Crystal  Space group  System  Functional  Remark  Mean dopant–neighbour distance over the 6 closest atoms [Å]
TaNb4VC3  P3m1  Ge substituting for C (next to 3 Nb and 3 V), 1 in 12  r²SCAN  doubtful: a label or description may not fit the structure that was computed  2.504